Compound, Space group, Case, expt., Method, Remark, Result
titanium platinum silicide Ti2PtSi2, P4/mbm, -, -, MS-B86bl, -, cell volume per atom 14.7 Å³ per atom
MoPt6In intermetallic, P4/mmm, -, -, r²SCAN, -, optical reflectivity R at 450 nm 64 %; optical reflectivity R at 550 nm 64 %; optical reflectivity R at 633 nm 63 %; optical reflectivity R at 650 nm 62 %
YFe6In6 intermetallic, Immm, -, -, r²SCAN, -, closest Fe–Fe contact distance 2.66 Å; nearest-neighbour Fe–In distance 2.75 Å; nearest-neighbour Y–In distance 3.07 Å
CsZr6CI14, Cmce, -, -, r2SCAN+rVV10, -, heat of formation -1.21 eV atom⁻¹
MgTi2O2(PO4)2, P21/c, holes, -, HSE06 + spin-orbit coupling, -, thermopower S with 1e+18 carriers/cm³ at room temperature 723 μV K⁻¹; thermopower S with 1e+19 carriers/cm³ at room temperature 525 μV K⁻¹; thermopower S with 1e+20 carriers/cm³ at room temperature 330 μV K⁻¹; thermopower S with 1e+21 carriers/cm³ at room temperature 150 μV K⁻¹
BaW16O42(P2O7)2, C2/m, -, -, HSE06, -, calculated energy gap 0.00 eV
ScCu2Ga2 intermetallic, P4/nmm, -, -, r²SCAN, -, Fermi-level density of states 0.47 per eV per atom
calcium arsenide CaAs2, P21/m, -, -, rVV10, doubtful: it includes the strain energy of another functional's geometry, heat of formation -0.72 eV atom⁻¹
MgFeRh4Ga2 intermetallic, P4/mmm, -, -, r²SCAN, "metallic, and in good metals electrons carry most of the heat", "bulk/shear modulus ratio 1.93; longitudinal wave speed c_L 5.85 km s⁻¹; transverse elastic wave velocity v_t 3.24 km s⁻¹; average sound velocity 3.61 km s⁻¹; Debye temperature (Θ_D) 450 K; κ_ph,min 1.2 W/m-K"
Hf3NbBi2P2, P3m1, on the lattice of Hf3ZrBi2P2, -, PBEsol, -, mean density of states in a window of roughly ±0.2 eV centred on E_F 0.353 states/eV per atom
L21-Ni2TiAl(100) surface, -, terminated by 2 Ni over TiAl, -, r²SCAN, -, vacuum work function 4.59 eV
C5H6N2O5, P-1, under 3 GPa, -, DD-RSH-CAM, -, calculated lowest direct bandgap 5.035 eV
NaLiH2S2, C2, -, -, PET-OMAD-S (machine-learned potential), -, lowest zone-center optical phonon frequency (negative if imaginary) 98.00 cm⁻¹
tantalum iridium boride TaIrB3, Cmcm, -, -, r²SCAN, -, second-order elastic constant C11 524 GPa; second-order elastic constant C12 210 GPa; second-order elastic constant C13 227 GPa; second-order elastic constant C22 640 GPa; second-order elastic constant C23 219 GPa; second-order elastic constant C33 500 GPa
Na2B12H12, P21/c, "neutral H vacancy, site 4e at 0.0 0.05 0.62, H-rich", -, r²SCAN, -, ΔE_f without atomic relaxation 2.15 eV; change in net magnetisation 1 Bohr magnetons
CaCO3, R3m, -, "CaCO3 (trigonal, R-3c): formation enthalpy -1207 kJ/mol, or -2.502 eV/atom", r²SCAN, -, heat of formation -2.38 eV atom⁻¹